First-principles data

[r²SCAN+rVV10] Bi₂AlSe₄Br [C2/m, monoclinic]: nearest neighbours (Al–Se) = 2.54 Å, nearest neighbours (Bi–Se) = 2.78 Å, nearest neighbours (Bi–Br) = 3.23 Å
[HSE06 hybrid DFT] Nd₂Ga₂Se [R3̄m, rhombohedral] (remark: 4f moments left out): net magnetic moment = 0.00 μB/atom
[r2SCAN meta-GGA] Ca4Bi2O9 [P-3c1]: bulk modulus = 110 GPa
[r2SCAN meta-GGA] wurtzite aluminum antimonide, (0001) plane strained biaxially by -0.75%: lattice constant a = 4.326 Å, lattice constant c = 7.208 Å, density = 4.228 g/cm³, mean distance to the nearest neighbour = 2.662 Å, shortest distance from Al to its first shell of neighbours = 2.662 Å, longest distance from Al to its first shell of neighbours = 2.683 Å; vs observed: unstrained AlSb (cubic, F-43m): density 4.26 g/cm³ (298 K)